DFT results

According to r²SCAN+rVV10, ordered Mg0.5Hg0.5Se (P1) (T/K = 300) has a v_median of heat carriers along the axis of largest κ of 1.3 km/s and a median heat-carrier lifetime in the most thermally conductive direction of 2.8 ps.
At the r²SCAN+rVV10 level, In2TeSe2 (C2/m) (T/K = 300) shows a median velocity of phonons carrying heat along the worst-conducting direction of 0.86 km/s and a median τ of heat-carrying phonons along the direction of lowest κ of 20 ps.
At the r²SCAN+U level, MgNiSiO4 (Pnma) (T/K = 300) shows a median velocity of phonons carrying heat along the worst-conducting direction of 3.1 km/s and a median τ of heat-carrying phonons along the direction of lowest κ of 14 ps.
According to r²SCAN+rVV10, InBr3 (C2/m) (at 300 K) has a median velocity of phonons carrying heat along the worst-conducting direction of 0.97 km/s and a median τ of heat-carrying phonons along the direction of lowest κ of 19 ps.
At the DFT (r2SCAN) level, Sr2Sb2O5 (Pnma) (T/K = 600) shows a median velocity of phonons carrying heat along the worst-conducting direction of 1.6 km/s and a median τ of heat-carrying phonons along the direction of lowest κ of 7.7 ps.
At the r²SCAN+rVV10 level, PtSnS4 (P2/m) (at 600 K) shows a median velocity of phonons carrying heat along the worst-conducting direction of 1.2 km/s and a median τ of heat-carrying phonons along the direction of lowest κ of 39 ps.
At the r²SCAN+rVV10 level, AuAlSe2 (P42/m) (T/K = 600) shows a v_median of heat carriers along the axis of largest κ of 2.1 km/s and a median heat-carrier lifetime in the most thermally conductive direction of 4.7 ps.
At the DFT (r2SCAN) level, Sm2OSeF2 (P63/m) (T/K = 600) shows a v_median of heat carriers along the axis of largest κ of 1.6 km/s and a median heat-carrier lifetime in the most thermally conductive direction of 4.1 ps.